Calculated properties

We ran r2SCAN on H6 Na1 Sr1 Y1 (space group P3, #143) and found that its gap slope with pressure is 16.2 meV/GPa, its calculated gap slope with log volume is -0.67 eV, its calculated least direct gap slope with log volume is -1.41 eV and its hydrostatic bulk modulus is 41.1 GPa.
When C15H17NO3 (space group P21, #4) is calculated with r2SCAN+rVV10, the gap slope with pressure is -45.5 meV/GPa, the calculated gap slope with log volume is 0.49 eV, the calculated least direct gap slope with log volume is 0.30 eV and the hydrostatic bulk modulus is 10.7 GPa.
We ran r2SCAN+rVV10 on Ba1 Ga2 Sb2 (space group Pnma, #62) and found that its gap slope with pressure is -10.0 meV/GPa, its calculated gap slope with log volume is 0.42 eV, its calculated least direct gap slope with log volume is 0.06 eV and its hydrostatic bulk modulus is 42.2 GPa.
We ran r2SCAN on stillwellite-type PbBPO5 and found that its gap slope with pressure is 59.5 meV/GPa, its calculated gap slope with log volume is -6.02 eV and its hydrostatic bulk modulus is 101 GPa.